Calculated properties

formula, space group, method, electronic mean free path ℓ at T = 300 K calculated with r²SCAN [nm]
AlDyB4, "Pbam, #55", "phonons alone in r2SCAN, at 300 K", 22.7